PBEsol gives SnGeSi2O8 [Pmmm] a volume of the unit cell of 113.2 Å³, a number of formula units Z of 1 and a volume per atom of 9.433 Å³.

HSE06 gives Pb4CdTe5 [Immm] a conventional cell volume (20 atoms) of 665.0 Å³.

r2SCAN gives CaRh6SiAs3 [P-6m2] a unit cell volume (11 atoms) of 166.9 Å³.

r2SCAN gives GaN₃Ra₃ [P4/mmm] a cell volume of 178.4 Å³ and a number of formula units Z of 1.

r2SCAN gives Al₂CaZn₄ [I4/mmm] a unit cell volume of 238.3 Å³, a number of formula units Z of 2 and a volume per atom of 17.02 Å³.

r2SCAN predicts that BrSTa [F4̄3m] has a unit-cell volume (48 atoms) of 1087 Å³.

PET-MAD-S 1.6 (machine-learned potential) predicts that C₃Hf₄Si [P6₃/mmc] has a cell volume V (16 atoms) of 224.7 Å³.

PET-MAD-S 1.6+D3(BJ) (machine-learned potential) predicts that S₃SeW₂ [P2/m] has a unit cell volume of 224.0 Å³, a number of atoms in the cell of 12 and a volume per atom of 18.67 Å³.

r2SCAN predicts that CaNi15Zn24 [P-1] has a conventional cell volume of 514.0 Å³, a number of atoms in the cell of 40 and a volume per atom of 12.85 Å³.

r2SCAN gives Ag₂Al₄La₃ [C2/m] a volume of the conventional unit cell (Z = 2) of 439.6 Å³ and a volume per atom of 24.42 Å³.

PBEsol predicts that MgO₂Zn [R3̄m] has a unit cell volume (hexagonal axes, 12 atoms) of 114.3 Å³ and a volume per atom of 9.526 Å³.

rVV10 gives tetragonal C₂Ce [I4/mmm] a unit-cell volume of 92.64 Å³, a number of formula units Z of 2 and a volume per atom of 15.44 Å³.

HSE06 predicts that Co₂MoNb₂Ta [Fmm2] has a volume of the unit cell of 354.8 Å³ and a number of formula units Z of 4.

LDA gives Bi2AlGaO6 [Cm] a volume of the unit cell of 243.5 Å³ and a number of atoms in the cell of 20.

r2SCAN+D3(BJ)+SOC gives Al₃Hg₂ [P3̄m1] a cell volume of 101.0 Å³, a number of formula units Z of 1 and a volume per atom of 20.19 Å³.

HSE06 gives Ba₃Ga₂N₄ [Pnna] a unit cell volume of 652.0 Å³ and a number of atoms in the cell of 36.

optB88-vdW predicts that CoNiS₃ [R3̄] has a unit cell volume (hexagonal axes) of 439.5 Å³ and a number of atoms in the cell of 30.

HSE06 gives Ge₃SeTe₂ [Pmmn] a unit-cell volume (12 atoms) of 310.4 Å³.

r2SCAN+D4 gives BiS₂ [C2/m] a conventional cell volume of 581.5 Å³, a number of formula units Z of 8 and a volume per atom of 24.23 Å³.

PET-OMat-S (machine-learned potential) gives O₆Pb₂TiV [P4/mmm] a unit cell volume (10 atoms) of 123.8 Å³.

r2SCAN predicts that BeSiTe₄Tl₂ [I4̄2m] has a volume of the unit cell of 483.7 Å³ and a number of formula units Z of 2.

r2SCAN gives CuSi₂ [I4̄m2] a unit-cell volume of 909.9 Å³ and a number of formula units Z of 18.

PBEsol gives wurtz-kesterite Li₂Se₄SnZn a cell volume (Z = 2) of 390.7 Å³ and a volume per atom of 24.42 Å³.

PET-OMat-S (machine-learned potential) predicts that Co₇IrNi₂ [C2/m] has a conventional cell volume (20 atoms) of 226.5 Å³.